{"compound": "LiNbTeO₆", "space_group": "R3", "method": "GLLB-SC", "calculated direct band gap [eV]": 4.732}
{"compound": "VMnCoAl", "space_group": "P4mm", "method": "r2SCAN", "mass density [g/cm3]": 6.77}
{"compound": "Pb3SnSe3Te", "space_group": "Amm2", "system": "neutral Se vacancy (next to 4 Pb and 2 Sn), 32-atom cell", "method": "HSE06", "calculated energy separation between the highest filled and lowest empty states [eV]": 0.000}
{"compound": "BaBi4O6Cl2", "space_group": "I4/mmm", "method": "r²SCAN+rVV10", "barium 5d density of states at the Fermi energy per eV per barium atom": 0.013, "bismuth 6s density of states at the Fermi energy per eV per bismuth atom": 0.002, "bismuth 6p density of states at the Fermi energy per eV per bismuth atom": 0.028, "oxygen 2p density of states at the Fermi energy per eV per oxygen atom": 0.14, "chlorine 3p density of states at the Fermi energy per eV per chlorine atom": 0.002}
{"compound": "Cu₂In₂TeS₃", "space_group": "C2", "system": "tellurium-site vacancy (VTe), at the chemical potential limit most favorable to the defect", "method": "r²SCAN with HSE06 band edges", "formation energy with the Fermi level at midgap [eV]": 1.01}
{"compound": "Y2TiVO6", "space_group": "P21/c", "system": "at 600 K", "method": "r²SCAN+U", "κL [W/mK]": 2.9, "lattice thermal conductivity κl in the absence of isotopic disorder [W/mK]": 2.9, "lattice thermal conductivity at a grain size of 100 nm [W/mK]": 2.4, "thermal diffusivity α (lattice only) [mm²/s]": 0.87, "CV/V [MJ/(m³ K)]": 3.37, "heat-capacity-weighted anharmonic linewidth-to-frequency ratio in percent": 4.8}
{"compound": "C₁₅H₁₅N₅O₂", "space_group": "P-1", "method": "r²SCAN+rVV10", "average Bader charge of C [e]": 0.32, "average Bader charge of H [e]": 0.29, "average Bader charge of O [e]": -1.27, "average Bader charge of N [e]": -1.31}
{"compound": "film of MnIr(110) [P4/mmm] on Co₂FeAl(111) [Fm-3m]", "method": "r²SCAN+rVV10", "separation work [J/m2]": 4.24, "shortest film–substrate distance [Å]": 2.26, "work function of MnIr minus that of Co₂FeAl [eV]": 0.86}
{"compound": "film of Nb(110) [Im-3m] on CuAu₃(110) [Pm-3m]", "method": "r²SCAN+rVV10", "separation work [J/m2]": 3.84, "shortest film–substrate distance [Å]": 2.75, "work function of Nb minus that of CuAu₃ [eV]": -0.35}
{"compound": "Ca₃NiZn₂ intermetallic", "space_group": "Pnma", "method": "r2SCAN", "calculated energy band gap [eV]": 0.00}
{"compound": "sodium mercury manganese chloride Na₂HgMnCl₆", "space_group": "R3", "method": "PBEsol", "E_f [eV atom⁻¹]": -1.23}
{"compound": "thallium copper tin sulfide Tl₂Cu₂SnS₄", "space_group": "Ibam", "method": "AMSET without the carriers' screening of phonons (r²SCAN's bands fitted to HSE06's, with spin-orbit coupling)", "AMSET hole drift mobility at T = 600 K [cm² V⁻¹ s⁻¹]": 6, "(S²σ)_max for hole doping (AMSET, T = 600 K) [μW/(cm K²)]": 3.7, "AMSET thermopower at 600 K for 10¹⁹ cm⁻³ hole doping [μV/K]": 395, "ZT_max (p-type, T = 600 K, κph assumed)": 0.20, "AMSET hole mobility along the second-best axis at 600 K [cm² V⁻¹ s⁻¹]": 5, "Fröhlich scattering rate for holes in the pristine material at 600 K [per ps]": 444.4}